Compound; Space group; System; Theory; Remark; Result
synchysite CaCe(CO₃)₂F; -; -; r2SCAN+U; -; "occupation n_5d per Ce atom 1.0; normalized first moment of the occupied Ce 5d projected density of states about the VBM -6.19 eV; occupation n_4f per Ce atom 1.2; normalized first moment of the occupied Ce 4f projected density of states about the VBM -0.23 eV; occupation n_2p per C atom 1.4; normalized first moment of the occupied C 2p projected density of states about the VBM -8.01 eV"
Sc2GaN; R-3m; -; DFT (r2SCAN); -; density of states at the Fermi energy 0.46 per eV per atom
TiCuZnSn intermetallic; Pmmm; -; DFT (r2SCAN); -; cell volume per atom 15.9 A^3/atom
VB₂O₄; C2/c; start: r²SCAN; spin-polarised G0W0@r2SCAN (with r2SCAN+U's spin-orbit coupling added); -; "spin–orbit-corrected G₀W₀(r²SCAN) bandgap 4.61 eV; splitting between majority- and minority-spin CBMs in r²SCAN-based G0W0 with spin-orbit interaction 0.00 eV; r2SCAN+G0W0+SOC separation between the conduction band edge and the lowest unoccupied d state 0.00 eV"
PaFeAsN; P4/nmm; -; DFT (r2SCAN); -; "lightness in the CIE L*a*b* color space 69; a* 9; b* 7; CIELAB chroma C* 11"
CeOF₂; P4/mmm; -; DFT (r2SCAN); -; formation energy -3.80 eV atom⁻¹
PtSSe; Cm; two-dimensional (2D) nanosheet, 1 layer; rVV10; -; cleaving energy 0.47 J m⁻²
Dy₃Pd₂Ga₉ intermetallic; Immm; -; DFT (r2SCAN); -; "450 nm reflectance 58 %; 550 nm reflectance 61 %; 633 nm reflectance 63 %; 650 nm reflectance 63 %"
W₃NiZn₂C (tungsten nickel zinc carbide); Fd3̄m; -; DFT (r2SCAN); -; bulk modulus B0 268 GPa
KPrS₂ (potassium praseodymium sulfide); R3̄m; (0001) surface plane, outermost layer a half-occupied layer of K, subsurface S; r2SCAN+rVV10; -; γ_surf 0.62 J m⁻²
Rb₂CoI₄ (rubidium cobalt iodide); P2₁/m; -; r2SCAN+U+rVV10; -; "percent change in lattice parameter a per 1% change in volume 0.49; relative change in lattice constant b (%) for a volume expansion of 1% 0.36; Δc/c (%) per 1% ΔV/V 0.11"
BaRuTeO₆; P312; at 600 K; DFT (r2SCAN); -; "upper cut-off frequency enclosing 50% of the integrated spectral thermal conductivity κ(ω) 62 cm⁻¹; upper cut-off frequency enclosing 90% of the integrated spectral thermal conductivity κ(ω) 215 cm⁻¹"
BaCa3Cu; Pm-3m; -; DFT (r2SCAN); -; "450 nm reflectance 59 %; 550 nm reflectance 50 %; 633 nm reflectance 59 %; 650 nm reflectance 61 %"
Cr2HfGeSe6; Fdd2; -; DFT (r2SCAN); -; "density 6.03 g/cm^3; decomposition energy (negative if stable) 64 meV per atom; cohesive energy (E_coh) 4.11 eV atom⁻¹"
SnPtO₄ (tin platinum oxide); Cmmm; (010) surface plane, 9.9 Å film; DFT (PBEsol); doubtful; work function 6.03 eV
Sr₄SnSe₅ (strontium tin selenide); I4; electron carriers; HSE06+SOC; -; "Seebeck coefficient S at T = 900 K and doping concentration 1e+18 cm⁻³ -690 μV/K; Seebeck coefficient S at T = 900 K and doping concentration 1e+19 cm⁻³ -492 μV/K; Seebeck coefficient S at T = 900 K and doping concentration 1e+20 cm⁻³ -293 μV/K; Seebeck coefficient S at T = 900 K and doping concentration 1e+21 cm⁻³ -92 μV/K"
Ta2W2Ru; I4/mmm; -; DFT (r2SCAN); -; formation energy -0.24 eV atom⁻¹
C2H12B2N2; P21/c; -; r2SCAN+rVV10; -; directional harmonic mean hole mass ⟨1/mh*⟩⁻¹ 1.921 mₑ
Y₆SbP₂Te₃; C2/m; -; r2SCAN+rVV10; -; formation energy -1.72 eV atom⁻¹
C15 LaCo₂; Fd3̄m; -; optB88-vdW; -; "mean density of states in a window of roughly ±0.2 eV centred on EF 1.329 states/eV per atom; spin polarization around the Fermi energy -21.94 %; largest single-site spin moment (m_max) 0.123 μB"
MgNi6Zn5; Immm; -; DFT (r2SCAN); -; "imaginary part of the dielectric constant due to interband transitions at 0.5 eV 25; imaginary part of the dielectric constant due to interband transitions at 0.75 eV 25; imaginary part of the dielectric constant due to interband transitions at 1 eV 24; imaginary part of the dielectric constant due to interband transitions at 1.25 eV 23; imaginary part of the dielectric constant due to interband transitions at 1.5 eV 20; imaginary part of the dielectric constant due to interband transitions at 2 eV 13"
thallium(I) orthovanadate; Imm2; -; DFT (r2SCAN); -; "C44 9.7 GPa; C55 9.7 GPa; C66 10.2 GPa"
NbCo₂As₃ (niobium cobalt arsenide); Pmn2₁; -; r2SCAN+rVV10; the magnetic order is undecided; "max. atomic moment 0.42 μB; saturation magnetization 0.06 T; modulus of the electron spin polarization P(EF) 23 %; E(lowest non-FM order) − E(FM) 0.0 meV per magnetic atom"
film of amorphous Ti₀.₈Hf₀.₂O₂ on InP; -; -; r2SCAN with hybrid band edges; "a learned potential made the glass; this method failed its lab check"; "electron injection barrier 1.375 eV; hole injection barrier 2.102 eV"